MnS4Y2 in Cmc2_1 | r2SCAN+rVV10 | unit-cell volume (28 atoms) 596.7 Å³
AlNiTb in P-62m | r²SCAN | volume of the conventional unit cell (Z = 3) 161.9 Å³ | volume per atom 17.99 Å³
B3NiW3 in Cmcm | r²SCAN | unit cell volume 287.6 Å³ | number of atoms in the cell 28 | volume per atom 10.27 Å³
NaRb5Se3 in P-62m | r²SCAN | unit cell volume 369.3 Å³ | number of atoms in the cell 9
F16KMoO16P8Tl6 in C2/m | r2SCAN+rVV10 | volume of the conventional unit cell 1534 Å³ | number of formula units Z 2
Sb5ScSe3Te6 in Cm | MACE-MPA-0+D3(BJ) (machine-learned potential) | unit-cell volume 888.1 Å³ | number of atoms in the cell 30
AlInN4Sc2 in R-3m | PBEsol | unit cell volume (hexagonal axes) 259.3 Å³ | number of formula units Z 3 | volume per atom 10.80 Å³
CN4Ti4W in P3m1 | PBEsol | unit-cell volume 98.29 Å³ | number of atoms in the cell 10
PdRh4 in Immm | r²SCAN | unit cell volume 139.4 Å³ | number of atoms in the cell 10
FePd3Ge4 in Pm | PBEsol | unit cell volume (Z = 1) 120.1 Å³
Al2O8PTa in P2 | PBEsol | cell volume V (Z = 1) 108.5 Å³ | volume per atom 9.039 Å³
As2BaO8Zr in P-3 | MS0 | conventional cell volume 192.5 Å³ | number of atoms in the cell 12
BCuTe2 in I-42d | r2SCAN+rVV10 | unit cell volume 341.9 Å³ | number of formula units Z 4
Br2OTi in P4/mmm | LDA | conventional cell volume 92.99 Å³ | number of formula units Z 1
CdHgBe5S7 in R3m | PET-OMAD-S+D3(BJ) (machine-learned potential) | volume of the unit cell (hexagonal axes, Z = 3) 685.8 Å³
GeAs2S2Te2 in Imm2 | PET-MAD-S 1.6 (machine-learned potential) | conventional cell volume 353.2 Å³ | number of atoms in the cell 14
monoclinic CdH2O2 | r²SCAN | unit cell volume 199.6 Å³ | number of atoms in the cell 20 | volume per atom 9.980 Å³
skippenite (Bi2Se2Te) in R-3m | rev-vdW-DF2 | volume of the conventional unit cell (hexagonal axes) 473.5 Å³ | number of atoms in the cell 15
rock salt NZr | rSCAN | conventional cell volume (Z = 4) 95.62 Å³
Mn2SiW in Ama2 | r²SCAN | conventional cell volume (16 atoms) 194.1 Å³ | volume per atom 12.13 Å³
KS2V in I-42d | PBE | unit cell volume (16 atoms) 430.2 Å³
S5Se2Si2Sn4Te in P1 | r2SCAN+rVV10 | unit cell volume 366.8 Å³ | number of formula units Z 1 | volume per atom 26.20 Å³
CSi in Pbca | r²SCAN | cell volume V 172.3 Å³ | number of atoms in the cell 16 | volume per atom 10.77 Å³
Bi3Cd4Na in P4/mmm | r²SCAN | unit-cell volume (8 atoms) 251.4 Å³